Calculated properties

CsPbCl3 (110)/BaMgF4 (010) by r2SCAN+rVV10 => ideal work of separation (W_sep) 0.357 J m⁻², shortest nearest-neighbor distance across the interface 2.78 angstrom, interface dipole Δ 0.540 eV